* Ti-Nb compound TiNb11 (Cmmm), -3% uniaxial deformation along [100]: r²SCAN (remark: doubtful: the k-mesh, or the interpolation on it, may be too coarse) shortest Nb–neighbor distance in the first coordination shell 2.793 Å